Simulation summary

K15NaNi8O16 (space group Cm) was studied in r2SCAN+U, where its volume of the unit cell equals 1546 Å³ and its number of atoms in the cell equals 80. vacancy-ordered double perovskite Cs2PtCl6 (space group Fm-3m) was studied in DFT (PBEsol), where its volume of the unit cell equals 1055 Å³ and its number of atoms in the cell equals 36. tetragonal Sr2AgLiTe2F2 (space group P-4m2) was studied in r2SCAN meta-GGA, where its volume of the unit cell (Z = 1) equals 179.6 Å³ and its volume per atom equals 22.46 Å³. orthorhombic Ta2HfGe6 (space group C222) was studied in DFT (PBEsol), where its volume of the unit cell equals 292.4 Å³ and its number of atoms in the cell equals 18. Within r2SCAN+rVV10, monoclinic LaNa3I6 (space group C2) is found to have a volume of the unit cell of 778.8 Å³ and a number of formula units Z of 2. rhombohedral Cd4HgSe5 (space group R3m) was studied in r2SCAN+rVV10, where its volume of the unit cell (hexagonal axes, 30 atoms) equals 855.6 Å³. tetragonal Al5Ga3Ca2 (space group P-4m2) was studied in r2SCAN meta-GGA, where its volume of the unit cell equals 203.3 Å³ and its number of atoms in the cell equals 10. hexagonal AgCa2LiP2 (space group P-6m2) was studied in DFT (PBEsol), where its volume of the unit cell (6 atoms) equals 117.7 Å³. Within MACE-MPA-0 (machine-learned potential), Ti5SnGa2O2 (space group Amm2) is found to have a volume of the unit cell of 294.2 Å³ and a number of atoms in the cell of 20. Within DFT-LDA, tetragonal HfSiO4 (space group I4_1md) is found to have a volume of the unit cell of 238.1 Å³, a number of atoms in the cell of 24 and a volume per atom of 9.920 Å³. Within optB88-vdW, orthorhombic AlAsSe3 (space group Cmc2_1) is found to have a volume of the unit cell of 505.2 Å³, a number of atoms in the cell of 20 and a volume per atom of 25.26 Å³. monoclinic PtFeTe3 (space group Pc) was studied in r2SCAN meta-GGA, where its volume of the unit cell (Z = 2) equals 277.9 Å³ and its volume per atom equals 27.79 Å³. cubic Al4AsP3 (space group P-43m) was studied in RPBE, where its volume of the unit cell (8 atoms) equals 175.2 Å³. BaBi2Ga2O7 (space group R32) was studied in r2SCAN meta-GGA, where its volume of the unit cell (hexagonal axes, 36 atoms) equals 669.9 Å³. Pr2Fe17N3 (space group R-3m) was studied in r2SCAN meta-GGA, where its volume of the unit cell (hexagonal axes) equals 851.4 Å³ and its number of atoms in the cell equals 66. Na2CdGeS4 (space group I-42m) was studied in AM05, where its volume of the unit cell equals 403.3 Å³ and its number of atoms in the cell equals 16. rhombohedral Zn7Mn6 (space group R-3m) was studied in r2SCAN meta-GGA (remark: not the ground state), where its volume of the unit cell (hexagonal axes) equals 569.0 Å³, its number of atoms in the cell equals 39 and its volume per atom equals 14.59 Å³. Within r2SCAN meta-GGA, trigonal Sn2Ti4CO (space group P-3m1) is found to have a volume of the unit cell of 118.2 Å³, a number of atoms in the cell of 8 and a volume per atom of 14.77 Å³. cubic Ag5Mg (space group F-43m) was studied in MACE-MPA-0 (machine-learned potential), where its volume of the unit cell (24 atoms) equals 472.6 Å³. monoclinic Hg2ZnAgMg2 (space group C2/m) was studied in r2SCAN meta-GGA, where its volume of the unit cell equals 238.6 Å³ and its number of atoms in the cell equals 12. Within DFT (PBEsol), CuV2O6 (space group P-1) is found to have a volume of the unit cell of 113.9 Å³, a number of formula units Z of 1 and a volume per atom of 12.66 Å³. tetragonal AlGaBeTe4 (space group I-4) was studied in PET-MAD-S 1.6+D3(BJ) (machine-learned potential), where its volume of the unit cell equals 396.6 Å³ and its number of atoms in the cell equals 14. Within PET-OMAD-S (machine-learned potential), In3Al2N2P3 (space group Imm2) is found to have a volume of the unit cell of 377.6 Å³, a number of atoms in the cell of 20 and a volume per atom of 18.88 Å³. rhombohedral Hf2Te3 (space group R-3) was studied in r2SCAN+rVV10, where its volume of the unit cell (hexagonal axes, Z = 6) equals 827.1 Å³. Within DFT (PBE), orthorhombic Sb2O3 (space group Cmme) is found to have a volume of the unit cell of 537.8 Å³, a number of formula units Z of 4 and a volume per atom of 26.89 Å³. rhombohedral Ru3CoGeSi3 (space group R3) was studied in r2SCAN meta-GGA (remark: doubtful), where its volume of the unit cell (hexagonal axes, Z = 3) equals 309.7 Å³ and its volume per atom equals 12.90 Å³. Within r2SCAN meta-GGA, orthorhombic VZrHf2O8 (space group Cmmm) is found to have a volume of the unit cell (Z = 2) of 284.7 Å³. Within HSE06 hybrid DFT, cubic perovskite CsCaCl3 (space group Pm-3m) is found to have a volume of the unit cell of 161.1 Å³, a number of atoms in the cell of 5 and a volume per atom of 32.22 Å³. Within r2SCAN meta-GGA, orthorhombic Ru6Mo2CrSi3 (space group Immm) (remark: doubtful: it relaxed to a cell whose proportions differ from the given one's by over 8%) is found to have a volume of the unit cell of 322.3 Å³ and a number of atoms in the cell of 24. Within DFT (PBEsol), orthorhombic Li3BrI2 (space group Imm2) is found to have a volume of the unit cell (Z = 2) of 350.0 Å³. Within DFT (PBEsol), MgZn4SeTe4 (space group Imm2) is found to have a volume of the unit cell of 553.0 Å³, a number of atoms in the cell of 20 and a volume per atom of 27.65 Å³. orthorhombic AlCo4Ti3 (space group Fmmm) was studied in DFT (PBEsol), where its volume of the unit cell (32 atoms) equals 397.1 Å³ and its volume per atom equals 12.41 Å³.